First-principles data

r²SCAN+rVV10 run on C8H8Cl2O6 (P21/c) finished: effective mass of electrons = 5.00 mₑ
r²SCAN+U run on Mg3Mn2O8 (Cmce, no. 64) finished: effective mass of electrons = 3.50 mₑ
r²SCAN+rVV10 run on Ba2MnInS5 (Cmc21, no. 36) finished: effective mass of electrons = 2.40 mₑ
HSE run on Na2InGaTe4 (I-42m) finished: effective mass of electrons = 0.17 mₑ
rMS-RPBEl run on ZnIn2SiO6 (R3, no. 146) finished: effective mass of electrons = 0.22 mₑ
r²SCAN run on SrCaTe4 (P4/nbm) finished: effective mass of electrons = 0.41 mₑ
r²SCAN run on BaZn2Ge2O7 (Cmcm, no. 63) finished: effective mass of electrons = 0.38 mₑ
r²SCAN+D3(BJ) run on C16H4Cl4N4 (P-1, no. 2) (remark: doubtful) finished: effective mass of electrons = 4.16 mₑ
r²SCAN run on Bi2WO6 (P42/mnm) finished: effective mass of electrons = 0.62 mₑ
r²SCAN run on α-Sr2Cu(BO3)2 finished: effective mass of electrons = 9.00 mₑ
r²SCAN+rVV10 run on CsTl2VSe4 (I-42m, no. 121) finished: effective mass of electrons = 2.10 mₑ
r²SCAN run on La2ScInO6 (R-3, no. 148) (remark: doubtful) finished: effective mass of electrons = 3.49 mₑ
r²SCAN run on NaPbF5 (C2/c, no. 15) finished: effective mass of electrons = 0.93 mₑ
GGA-PBEsol run on Cu2AlGaO4 (P2/m), 1 + 1 superlattice finished: effective mass of electrons = 0.57 mₑ
LDA run on Mg2SiGeP2As2 (C2, no. 5) (remark: doubtful) finished: effective mass of electrons = 0.70 mₑ
r²SCAN+rVV10 run on BaP2 (Pc, no. 7) finished: effective mass of electrons = 0.55 mₑ
r²SCAN+U run on Fe2VO4 (C2/m, no. 12) finished: effective mass of electrons = 6.50 mₑ
r²SCAN+rVV10 run on CuI (P-3m1, no. 164) finished: effective mass of electrons = 0.25 mₑ; vs lab value: CuI (F-43m): electron mass = 0.33 m_e (from emission band temperature shift, exciton-electron collision emission)
r²SCAN run on Ba2Eu(AsO4)2 (R-3m, no. 166) finished: effective mass of electrons = 0.43 mₑ
GGA-PBEsol run on Li2CrBr5 (Cm) (remark: doubtful) finished: effective mass of electrons = 0.87 mₑ
r²SCAN run on Eu(OH)F (C2/m) finished: effective mass of electrons = 1.00 mₑ
r²SCAN run on Cs6BaF8 (Fm-3m, no. 225) finished: effective mass of electrons = 0.59 mₑ
r²SCAN run on BaAuO2 (C2/m, no. 12) finished: effective mass of electrons = 1.70 mₑ
r²SCAN run on ZnGe(SO4)3 (R3c) finished: effective mass of electrons = 0.47 mₑ
r²SCAN+D3(BJ) run on HfZrPtS6 (P3m1, no. 156) finished: effective mass of electrons = 0.65 mₑ
r²SCAN+rVV10 run on Cs3PrSm2Se6 (C2/m) finished: effective mass of electrons = 0.49 mₑ
r²SCAN+U run on Ca4Al3CrSiBO14 (P1, no. 1) finished: effective mass of electrons = 11.00 mₑ
r²SCAN+rVV10 run on NbOBr3 (P-421m, no. 113) finished: effective mass of electrons = 5.70 mₑ
LDA run on AgIrS2 (R-3m, no. 166) finished: effective mass of electrons = 0.29 mₑ
r²SCAN run on GaAl3N4 (P-43m, no. 215) finished: effective mass of electrons = 0.45 mₑ
r²SCAN+U run on Cu2Co3O8 (P-1, no. 2) finished: effective mass of electrons = 2.50 mₑ
HSE run on SrGe2Br3Cl3 (Cm, no. 8) (remark: doubtful) finished: effective mass of electrons = 0.72 mₑ